Computed values

- La<sub>2</sub>Rh<sub>2</sub>AsPO<sub>2</sub> (P4mm): r²SCAN intensity reflection coefficient at 450 nm 36 %, intensity reflection coefficient at 550 nm 40 %, intensity reflection coefficient at 633 nm 34 %, intensity reflection coefficient at 650 nm 32 %
- NiBi<sub>4</sub> intermetallic (P4/nbm): r2SCAN+rVV10 ε<sub>2</sub> at 3 eV excluding the intraband (Drude) term 18, ε<sub>2</sub> at 5 eV excluding the intraband (Drude) term 5.7
- DyFeSi (dysprosium iron silicide) (P4/nmm): r²SCAN highest spin magnetic moment μ<sub>spin</sub> in any atom-centred sphere with 4f moments left out 2.34 μ_B
- Mg<sub>2</sub>LiAg intermetallic (Fm-3m): BLYP density of states within about 0.2 eV of the Fermi energy 0.351 states/eV per atom, mean magnitude of the group velocity on the Fermi surface 10.14 10⁵ m/s
- AgCuCdSiTe4 (I-4): HSE06 + SOC intrinsic Seebeck coefficient along the a axis at 600 K -455 μV/K, intrinsic Seebeck coefficient along the a axis at 900 K -298 μV/K, Seebeck coefficient S<sub>c</sub> of the undoped material at 600 K -338 μV/K, Seebeck coefficient S<sub>c</sub> of the undoped material at 900 K -177 μV/K
- ZrRuSi (zirconium ruthenium silicide) (P-62m): r²SCAN unscreened Drude plasma frequency ħω_p 4.05 eV, smallest eigenvalue of the unscreened plasma frequency tensor 2.13 eV, lowest plasmon energy 20.11 eV, solar absorptivity of the opaque material 45 %, visible light transmittance of a 10 nm film 17 %, bandwidth of hyperbolic dispersion 0.64 eV
- Na6VF12 (P-1): r2SCAN shifted to the HSE06 gap theoretical absorption threshold measured from the band-gap energy 0.01 eV, threshold energy for direct absorption of 10 per micrometer 2.63 eV, optical absorption coefficient for vertical transitions at a wavelength of 589 nm 0.00 per μm, ideal solar cell efficiency for a 0.5 μm thick absorber with direct absorption only 11.1 %
- hexagonal La3ZnAlS7 (lanthanum zinc aluminum sulfide) (P63, hexagonal), n-type conduction: r2SCAN + SOC thermoelectric power (TEP) at 300 K with doping of 1e+18 per cubic centimetre -587 μV/K, thermoelectric power (TEP) at 300 K with doping of 1e+19 per cubic centimetre -389 μV/K, thermoelectric power (TEP) at 300 K with doping of 1e+20 per cubic centimetre -195 μV/K